r²SCAN+rVV10 predicts that the Ir(111)/La2O3(0001) interface (remark: this method failed a lab check: a work of adhesion's change between two substrates) has an interfacial cleavage energy of 1.24 J m⁻², an adhesion work (no more than twice the surface energy of the metal) of 1.24 J m⁻² and a contact angle θ of 125 deg.
r²SCAN with HSE06 band edges predicts that a v_{O} center in Na8Si7O18 in R-3m (site 18h at 0.08 0.92 0.09, in the growth that favours it most) (remark: The perfect crystal gains by a distortion that a defect or a carrier set off in another calculation, so it is probably unstable at 0 K, and these numbers are for the undistorted form) has an E_form at the VBM (q = +2) of -4.22 eV, an E_form at the VBM (q = +1) of -1.82 eV, an E_form at the VBM (q = 0) of 1.60 eV, an E_form at the VBM (q = -1) of 8.04 eV and an E_form at the VBM (q = -2) of 15.16 eV.
r²SCAN predicts that PdY4PSe2 in P2/m has a N(EF) of 0.52 per eV per atom.
r²SCAN+rVV10 predicts that YMgInSe3 in Cmcm has an avg. Bader vol. (Y) of 15.2 Å3, an avg. Bader vol. (Mg) of 6.2 Å3, an avg. Bader vol. (In) of 29.7 Å3 and an avg. Bader vol. (Se) of 37.3 Å3.
r²SCAN gives CoCu4Ag4 in I4/mmm (remark: not the ground state) an average DOS within approximately ±0.2 eV of the Fermi level of 0.297 states/eV per atom, a DOS spin polarization near EF of -14.39 % and a maximum site-projected spin moment of 1.988 μB.
r²SCAN gives Ta4Mo3 in I4/mmm an avg. Bader vol. (Ta) of 16.1 Å3 and an avg. Bader vol. (Mo) of 17.8 Å3.
r²SCAN predicts that Pt3IrY2Ge4 in P-4m2 has an avg. Bader vol. (Y) of 15.2 Å3, an avg. Bader vol. (Ir) of 20.9 Å3, an avg. Bader vol. (Pt) of 22.9 Å3 and an avg. Bader vol. (Ge) of 15.2 Å3.
r²SCAN+rVV10 predicts that a monoclinic TaSb2(001)/cubic ZnSe(100) junction has a minimum atom–atom distance between film and substrate of 2.60 Å and an interface dipole potential of -0.45 eV.